Simulation summary

1. cadmium beryllium selenide (CdBe2Se3) [Fdd2]: a search for surface states (r2SCAN) (remark: may differ on a face or cut of like energy) calculated in-gap extent of unoccupied surface states below the bulk CBM 0.10 eV, calculated band gap narrowing due to occupied surface states 0.00 eV, calculated portion of the bandgap spanned by surface states 0.10 eV